Computed values

| Formula | Symmetry | Case | Theory | Remark | Result | experimental value |
|---|---|---|---|---|---|---|
| AgNCO | P2₁/m, #11 | 2D sheet, 1-layer-thick film | HSE06+D3 | - | cleavage energy 0.48 J/m2 | - |
| Ta₅NbC₄ | P4/m, #83 | - | DFT (PBEsol) | - | volume 11.8 Å³/atom | - |
| half-Heusler ScNiSb | - | temperature: 300, bands: hse06, carriers: holes, doping: 19 | strained cells' levels (r²SCAN, without spin-orbit coupling) | - | holes' deformation potential 2.3 eV | - |
| La4SnSbTe2 | P2/m | - | r²SCAN+rVV10 | - | elastic constant (C44) 48.1 GPa; elastic constant (C55) 47.4 GPa; elastic constant (C66) 33.0 GPa; elastic constant (C15) -20.9 GPa; elastic constant (C25) 20.1 GPa; elastic constant (C35) -0.5 GPa | - |
| Hf₄In₂CN | P3̄m1, #164 | - | r2SCAN meta-GGA | - | field gradient Vzz (In) -23.7 ×10²¹ V/m²; field gradient's asymmetry (In) 0.00; quadrupole coupling size (In) 443 MHz; highest NQR line (In) 73.9 MHz; field gradient Vzz (C) 0.29 ×10²¹ V/m²; field gradient's asymmetry (C) 0.00 | - |
| MnRh3Pt12 | P4/mmm | - | r²SCAN + spin-orbit coupling | - | spin magnetisation 0.10 T | - |
| CrB-type strontium monogermanide | - | - | r²SCAN+rVV10 | - | shear modulus 32 GPa; Young's modulus 77 GPa | - |
| TiSi (titanium monosilicide) | P6₃/mmc, #194 | - | PET-OMAD-S (machine-learned potential) | - | formation energy -0.58 eV/atom | TiSi (Pnma): formation enthalpy = -39.2 kcal/mol, or -0.85 eV/atom (298 K) |
| C₁₀H₂₁Cl₂N₃OPt | P1̄, #2 | - | r²SCAN+rVV10 shifted to the HSE06 gap | - | refractive index at 589 nm (at 27° from b) 1.68; refractive index at 589 nm (at 31° from c) 1.73; refractive index at 589 nm (at 47° from a) 1.77 | - |
| NbPt₂ | Immm, #71 | (110) surface, top layer NbPt₂, then NbPt₂ | r2SCAN meta-GGA | - | tensile surface stress averaged over directions 4.0 N/m | - |
| Cs₃Na₂PuCl₉ | P3̄m1, #164 | - | r²SCAN+rVV10 | - | formation energy -2.26 eV/atom | - |
| Mg(0001) [P6₃/mmc]/RuB₂(110) [Pmmn] interface, lattice match 3 | - | - | r²SCAN+rVV10 | - | work of separation 2.63 J/m²; shortest distance across 2.37 Å; contact potential -1.49 eV | - |
| K₃BiTe₃ | P2₁3, #198 | calculated at 300 K | r²SCAN+rVV10 | - | cubic forces at classical thermal displacements percent of harmonic 27; four phonon percent of heat carrying phonons scattering 8; tunnelling percent of conductivity 24 | - |
| Mn₅Ru₆Ga | Cmmm, #65 | - | r2SCAN meta-GGA | - | resistivity times mean free path along worst axis 14.1 ×10⁻¹⁶ Ω m²; spin polarisation of current 34 % | - |
| BiMg30NiO32 | Pmmm | - | r²SCAN+U | - | mean Bader charge (Bi) 1.83 e; mean Bader charge (Mg) 1.74 e; mean Bader charge (Ni) 0.64 e; mean Bader charge (O) -1.71 e | - |
| alpha-cobalt(II) iodide | P3̄m1, #164 | - | r²SCAN+U+rVV10 | - | rms displacement along one axis at 0 K (Co) 0.052 Å; rms displacement along one axis at 0 K (I) 0.044 Å | - |
| K₄CaSi₃O₉ | Ama2, #40 | - | r2SCAN meta-GGA | - | distance to the next valence band 0.00 eV | - |
| 2H-CuScO2 | P63/mmc | Co on Sc's site | r²SCAN with HSE06 band edges | - | emission width at 300 K (hole capture at charge -2) 0.41 eV | - |
| Ba₂YGaTe₅ | Cmc2₁, #36 | thulium-on-yttrium substitution, growth conditions most conducive to defect formation | r²SCAN+rVV10 with HSE06 band edges | - | formation energy with Fermi level in mid gap 0.07 eV | - |
| KCoO2 | P4/nmm | +2% biaxial strain in the (001) plane | DFT (PBEsol) | not the ground state; doubtful: two programs disagree under PBEsol; without LO-TO splitting | highest zone-center phonon 756 cm-1 | - |
| KLuS₂(101̄4) [R3̄m]/Si(110) [Fd3̄m] interface | - | - | r²SCAN+rVV10 | - | work of separation 0.811 J/m²; shortest distance across 2.27 Å; interface dipole -1.93 eV | - |
| rhombohedral bismuth selenide | R3̄m, #166 | selenium vacancy defect, Wyckoff position 6c at (0, 0, 0.21), growth conditions giving the defect its lowest formation energy | r²SCAN+rVV10 with HSE06 band edges | further charges may be stable | formation energy with Fermi level in mid gap 0.80 eV | - |
| NbPtIn | P6̄2m, #189 | - | AM05 | - | density of states within about 0.2 eV of the Fermi level 0.808 states/eV per atom | - |
| Ba₄TiP₄ | P4̄3n, #218 | - | r²SCAN+rVV10 shifted to the HSE06 gap | - | direct absorption at 589 nm 18 per μm; efficiency of an ideal solar cell 0.5 μm thick by direct absorption 28.3 % | - |